First-principles data

| formula | symmetry | functional | remark | result |
|---|---|---|---|---|
| La2MgZnN | P4/mmm | r²SCAN | - | unit-cell volume (5 atoms) 113.5 Å³ |
| Ti3Mo3C5 | Cm, #8 | AM05 | - | unit cell volume (Z = 2) 238.2 Å³ |
| Mg4CdZnO6 | P2/m | DFT-LDA | - | cell volume V (Z = 1) 118.9 Å³; volume per atom 9.911 Å³ |
| Cd3SeTe2 | I-4m2, #119 | bond-order (force field) | - | cell volume V (Z = 2) 380.7 Å³; volume per atom 31.73 Å³ |
| 4H-tin disulfide | P63mc, #186 | PBE+D3(BJ) | - | cell volume 135.4 Å³; number of formula units Z 2 |
| LiCd2IO6 | R-3, #148 | r²SCAN | - | cell volume (hexagonal axes, Z = 3) 348.9 Å³ |
| SrLaAgGe | F-43m, #216 | r²SCAN | - | unit cell volume (Z = 4) 442.2 Å³ |
| sodium tin bromide (NaSnBr3) | Cm, #8 | r2SCAN+rVV10 | - | volume of the conventional unit cell (Z = 2) 323.9 Å³; volume per atom 32.39 Å³ |
| manganese (Mn) | Im-3m, #229 | r²SCAN | not the ground state | cell volume V 21.58 Å³; number of atoms in the cell 2 |
| lanthanum hafnate (La2Hf2O7) | P21/c, #14 | r²SCAN | - | cell volume V (44 atoms) 714.1 Å³ |
| PbSnTe2 | R-3m, #166 | SevenNet-l3i5 (machine-learned potential) | - | volume of the unit cell (hexagonal axes) 409.9 Å³; number of atoms in the cell 12; volume per atom 34.16 Å³ |
| beta-CsSiH3 | - | DFT-LDA | - | unit cell volume (10 atoms) 182.9 Å³ |
| TiPdPb | F-43m, #216 | SCAN+rVV10 | - | cell volume 239.7 Å³; number of formula units Z 4 |
| cobalt dioxide (CoO2) | I4/m, #87 | r2SCAN+rVV10 | - | cell volume V (Z = 8) 246.0 Å³ |
| rutile tungsten dioxide | P42/mnm, #136 | GGA-PBEsol | - | volume of the conventional unit cell 65.77 Å³; number of atoms in the cell 6 |
| Cs2ZnCl5 | P4/mmm | SevenNet-l3i5 (machine-learned potential) | - | conventional cell volume (8 atoms) 283.2 Å³ |
| VCo3Al2 | P4/mmm, #123 | r²SCAN | - | unit cell volume (Z = 1) 69.75 Å³ |
| tetragonal strontium hafnate | I4/mcm, #140 | r²SCAN | - | unit-cell volume 271.7 Å³; number of formula units Z 4; volume per atom 13.59 Å³ |
| Y3PtCd5 | P-6, #174 | GGA-PBEsol | - | cell volume V 203.0 Å³; number of formula units Z 1; volume per atom 22.56 Å³ |
| tetragonal molybdenum monoboride | - | r²SCAN | - | unit-cell volume (Z = 8) 164.6 Å³ |
| Ru8PdPt | R3m, #160 | HSE06+D3 | - | unit cell volume (hexagonal axes) 393.9 Å³; number of formula units Z 3; volume per atom 13.13 Å³ |
| Ba4Pd2TeS | Imma, #74 | r²SCAN | - | unit cell volume 1186 Å³; number of formula units Z 4 |
| ScCo2IrB | P4/mmm, #123 | r²SCAN | - | volume of the unit cell (5 atoms) 62.55 Å³ |
| Te2Cl | C2/m | HSEsol | - | volume of the conventional unit cell (12 atoms) 384.2 Å³; volume per atom 32.02 Å³ |
| AlGaN2 | R-3m, #166 | PET-OMAD-S+D3(BJ) (machine-learned potential) | - | unit-cell volume (hexagonal axes) 104.2 Å³; number of atoms in the cell 12 |
| TaTi3Sb2P2 | P3m1 | HSE | - | unit cell volume 142.3 Å³; number of atoms in the cell 8 |
| Mo3Ru | Immm, #71 | optPBE-vdW | - | unit cell volume 124.2 Å³; number of formula units Z 2; volume per atom 15.52 Å³ |
| AuCu4Sn | F-43m, #216 | r²SCAN | - | cell volume V 338.9 Å³; number of formula units Z 4; volume per atom 14.12 Å³ |
| SrPdZn4 | F-43m, #216 | WC | - | volume of the unit cell (Z = 4) 394.0 Å³ |
| Cd3ZnTe4 | Cm, #8 | BEEF-vdW | - | conventional cell volume 567.5 Å³; number of formula units Z 2; volume per atom 35.47 Å³ |
| HfMoGe4 | C2/m, #12 | PET-OMat-S (machine-learned potential) | - | unit cell volume 200.3 Å³; number of formula units Z 2 |
| ThMn2Be2 | I4/mmm, #139 | r²SCAN | - | cell volume V (10 atoms) 164.8 Å³ |